Simulation summary

Within GGA-PBEsol, DyCoGa5 (P4/mmm) is found to have a cell volume V of 115.3 Å³, a number of atoms in the cell of 7 and a volume per atom of 16.47 Å³.